With r2SCAN, we obtain for TiTaSi (space group No. 69) a phonon-limited resistivity at room temperature along the most conductive direction (r2SCAN) of 17.24 μΩ cm, a resistivity ratio of the least conductive to the most conductive direction at the r2SCAN level of 2.42, a r2SCAN electron-phonon resistivity at 77 K in the Ziman approximation of 3.70 μΩ cm, a phonon-limited (1/ρ)(dρ/dT) at room temperature of 0.380 % per K, a r2SCAN Drude scattering time τ at room temperature of 12.0 fs and a plasma energy ħω_p (r2SCAN) of 3.79 eV.

Calculations on Hf3CuBe2Ge3 (space group No. 189) with r2SCAN yield a phonon-limited resistivity at room temperature along the most conductive direction (r2SCAN) of 17.53 μΩ cm, a resistivity ratio of the least conductive to the most conductive direction at the r2SCAN level of 1.68, a r2SCAN electron-phonon resistivity at 77 K in the Ziman approximation of 3.30 μΩ cm, a temperature coefficient of resistivity (TCR) due to electron-phonon scattering at room temperature, calculated with r2SCAN of 0.369 % per K, an electron momentum relaxation time at room temperature (Drude model) of 17.1 fs and a plasma energy ħω_p (r2SCAN) of 3.75 eV.